First-principles data

HgCdAsI2 (P2_1/c, No. 14) by r2SCAN+rVV10 -> volume 31.1 Å³ per atom